Mg2ZnSSe2 in Cmc21 / PBEsol / volume of the conventional unit cell (Z = 4): 566.9 Å³
Li₂Ba₃Mg₂Ga₈N₁₂ in Cm / r2SCAN / volume of the conventional unit cell: 699.8 Å³ / number of atoms in the cell: 54
Ba₂SiTeS₃ in Cc / PET-OMat-S (machine-learned potential) / volume of the conventional unit cell: 876.6 Å³ / number of formula units Z: 4
cubic Laves phase LuAl2 in Fd-3m / WC / volume of the conventional unit cell: 452.0 Å³ / number of formula units Z: 8
Nb₃MoNi₂Cu₂ in P4mm / SevenNet-l3i5 (machine-learned potential) (remark: doubtful: it relaxed to a cell whose proportions differ from the given one's by over 8%) / volume of the conventional unit cell: 115.9 Å³ / number of formula units Z: 1
LuHf₂ZrN₅ in Cmcm / r2SCAN / volume of the conventional unit cell: 447.8 Å³ / number of atoms in the cell: 36
Tl4GeS4 in Cc / r2SCAN / volume of the conventional unit cell (36 atoms): 1033 Å³
Y₃TaSe₇ in Cmcm / MACE-MPA-0 (machine-learned potential) / volume of the conventional unit cell: 1162 Å³ / number of formula units Z: 4 / volume per atom: 26.41 Å³